First-principles data

Hg2AsF3 in P-1 | r2SCAN+rVV10 | mean Bader basin volume (Hg) 31.3 Å³ | mean Bader basin volume (As) 15.6 Å³ | mean Bader basin volume (F) 14.9 Å³
intermetallic Zn3GaAl12 in P4/mmm, No. 123 | DFT-r2SCAN | mean Bader basin volume (Zn) 17.3 Å³ | mean Bader basin volume (Ga) 20.0 Å³ | mean Bader basin volume (Al) 15.0 Å³
titanium molybdenum germanide (TiMo2Ge6) in C222, No. 21 | DFT-r2SCAN | mean Bader basin volume (Ti) 10.2 Å³ | mean Bader basin volume (Mo) 15.5 Å³ | mean Bader basin volume (Ge) 16.0 Å³
Ba6Ge2NH in P21/c, No. 14 | r2SCAN+rVV10 | mean Bader basin volume (Ba) 30.9 Å³ | mean Bader basin volume (Ge) 51.4 Å³ | mean Bader basin volume (N) 18.5 Å³ | mean Bader basin volume (H) 13.8 Å³
YSb3O9 in Cmcm, No. 63 | DFT-r2SCAN | mean Bader basin volume (Y) 14.5 Å³ | mean Bader basin volume (Sb) 8.9 Å³ | mean Bader basin volume (O) 13.7 Å³
barium tin sulfide (BaSnS3) in Pnma, No. 62 | r2SCAN+rVV10 | mean Bader basin volume (Ba) 25.0 Å³ | mean Bader basin volume (Sn) 15.0 Å³ | mean Bader basin volume (S) 27.4 Å³
C6H2Cl3I in P21/c, No. 14 | r2SCAN+rVV10 | mean Bader basin volume (C) 10.0 Å³ | mean Bader basin volume (H) 6.1 Å³ | mean Bader basin volume (I) 41.3 Å³ | mean Bader basin volume (Cl) 29.3 Å³
cesium rubidium nickel iodide (CsRbNiI4) in P21/m, No. 11 | r2SCAN+U+rVV10 | mean Bader basin volume (Cs) 41.5 Å³ | mean Bader basin volume (Rb) 29.3 Å³ | mean Bader basin volume (Ni) 15.2 Å³ | mean Bader basin volume (I) 52.8 Å³
intermetallic La3Pt3Ga in C2/m, No. 12 | DFT-r2SCAN | mean Bader basin volume (La) 22.2 Å³ | mean Bader basin volume (Pt) 28.4 Å³ | mean Bader basin volume (Ga) 16.7 Å³
Rb3Cr(O2)4 in I-42m, No. 121 | DFT-r2SCAN | mean Bader basin volume (Rb) 24.9 Å³ | mean Bader basin volume (Cr) 6.3 Å³ | mean Bader basin volume (O) 13.6 Å³
yttrium bismuth sulfide (YBi3S6) in P21/m, No. 11 | r2SCAN+rVV10 | mean Bader basin volume (Y) 14.7 Å³ | mean Bader basin volume (Bi) 22.8 Å³ | mean Bader basin volume (S) 27.9 Å³
intermetallic MgZr2Ga9 in P4/mmm, No. 123 | DFT-r2SCAN | mean Bader basin volume (Mg) 5.9 Å³ | mean Bader basin volume (Zr) 15.1 Å³ | mean Bader basin volume (Ga) 19.0 Å³